We ran r2SCAN+rVV10 on hexagonal Ba2Zn2Sb2O (space group P6_3/mmc) (remark: without LO-TO splitting) and found that its maximum zone-center phonon frequency (no LO-TO splitting) is 516 1/cm. We ran r2SCAN with HSE06 band edges on a neodymium-on-calcium substitution in orthorhombic Ca2PdO4 (space group Pbam) (equilibrated with the crystal's decomposition phases) (remark: further charges may be stable) and found that its defect formation energy of the +1 charge state for EF at the valence band edge is -0.97 eV and its defect formation energy of the 0 charge state for EF at the valence band edge is 0.73 eV. We ran r2SCAN+U+rVV10 on rhombohedral CsBiCo2Br8 (space group R-3) and found that its θCW is -3.4 K. When the CaF2 (110)/ZnSnP2 (110) interface is calculated with r2SCAN+rVV10, the work of separation (WoS) is 0.791 J m⁻², the closest atomic contact across the interface is 2.13 angstrom and the interfacial dipole energy is -1.97 eV.